Simulation summary

r²SCAN run on Ir₂Pt [P3̄m1, #164] finished: magnetic moment per formula unit = 0.00 μB
HSE run on Ba₃La₄O₉ [R3, #146] finished: magnetic moment per formula unit = 0.00 μB
r²SCAN run on InMg₂O₆Ta [R3, #146] finished: magnetic moment per formula unit = 0.00 μB
r²SCAN run on Cu₃GeO₄ [Pmn2₁, #31] (remark: the magnetic order is undecided) finished: magnetic moment per formula unit = 1.00 μB